Ni3InSn2 (space group P6/mmm, #191) was studied in GGA-PBEsol, where its cell volume (Z = 1) equals 100.7 Å³ and its volume per atom equals 16.78 Å³. NbW3Se8 (space group Pmm2, #25) was studied in r2SCAN+D3(BJ), where its cell volume (Z = 1) equals 249.9 Å³. BeCdHgS3 (space group P3m1, #156) was studied in LDA, where its cell volume equals 123.4 Å³ and its number of formula units Z equals 1. Within r²SCAN, ZrFeSi2 (space group Pnma, #62) is found to have a cell volume (Z = 4) of 227.2 Å³ and a volume per atom of 14.20 Å³.